{"formula": "SrPd5", "sg": "P6/mmm, #191", "xc": "r²SCAN", "e-ph-limited resistivity at 300 K, minimised over current direction [μΩ·cm]": 17.36, "electrical resistivity anisotropy ratio (max/min)": 1.31, "r2SCAN electron-phonon resistivity at 77 K in the Ziman approximation [μΩ·cm]": 4.14, "phonon-limited temperature coefficient of resistivity α (r2SCAN, 300 K) [% per K]": 0.35, "r2SCAN Drude scattering time τ at 300 K [fs]": 10.9, "Drude plasma frequency calculated with r2SCAN [eV]": 4.67}
{"formula": "ordered RbIn0.5Ga0.5F3", "sg": "Fm-3m, #225", "xc": "r²SCAN", "computed Eg [eV]": 3.71}
{"formula": "YTl", "sg": "R-3m, #166", "xc": "GGA-PBEsol", "bulk elastic modulus [GPa]": 64}
{"formula": "Mg3As2Cl12", "sg": "Cm, #8", "xc": "HSE", "computed smallest valence-to-conduction band separation at the same k-point [eV]": 5.14}